First-principles data

Cs₂PuO₂Br₄ (C2/m, No. 12)
functional: r2SCAN+rVV10 shifted to the HSE06 gap
theoretical offset of the absorption onset above the band gap: 0.19 eV
optical absorption edge at 10 μm⁻¹ (direct transitions only): 2.63 eV
α_direct at λ = 589 nm: 0.17 per μm
limiting efficiency of a 0.5-micrometre-thick solar cell based on the direct absorption spectrum: 17.5 %

filled skutterudite BaRu₄Sb₁₂
functional: r2SCAN
average Bader volume of Ba: 25.4 Å3
average Bader volume of Ru: 19.7 Å3
average Bader volume of Sb: 25.7 Å3

(0001) Sc₄As₃ surface (R3̄m, No. 166)
functional: r2SCAN+rVV10
work function Φ: 3.5 eV

Ba₂Ag₂HfSe₅ (C2/m, No. 12)
functional: r2SCAN + SOC
remark: The undoped crystal's own electrons and holes change the coefficient by 10 μV/K or more up to 10¹⁸ per cm³ at 600 K and up to 10¹⁹ at 900 K, and the second set's often at heavier doping and lower temperature too. Those values, of which some even have their sign reversed, hang on the gap, and on giving electrons and holes the same relaxation time. r2SCAN usually makes a gap too narrow. HSE06 gives these bands a gap of 0.85 eV
σ/τ (undoped, 300 K): 0.00031 ×10¹⁸ per Ω m s
σ/τ (undoped, 600 K): 0.058 ×10¹⁸ per Ω m s
σ/τ (undoped, 900 K): 0.42 ×10¹⁸ per Ω m s

MgMnPa₂O₈ (C2, No. 5)
functional: r2SCAN
net magnetic moment μ: 0.0 μ_B/atom

Zr₂Al₂O₇ glass, C interstitial, ⟨…⟩ over sites
functional: HSE06
remark: this method missed its lab check; a learned potential made the glass; only 3 of 6 sites gave a value
+3 → +2 charge transition level above the valence band top, atoms fixed in the relaxed structure of charge state +3: 4.28 eV
vertical charge transition level below the CBM, charge +3 to +2: 0.92 eV
0 → -1 charge transition level above the valence band top, atoms fixed in the relaxed structure of charge state 0: 5.09 eV
vertical charge transition level below the CBM, charge 0 to -1: 0.26 eV

V₂TiSi₂C₅ (P3m1, No. 156), under biaxial strain of +1% in the (0001) plane
functional: r2SCAN
strain perpendicular to the (0001) plane: -0.665 %

CaMg₂Ga₁₀ (Fmmm, No. 69)
functional: r2SCAN
lightness (L*): 91
a* coordinate in CIELAB color space: 0.00
CIELAB b*: -1
CIE 1976 a,b chroma: 1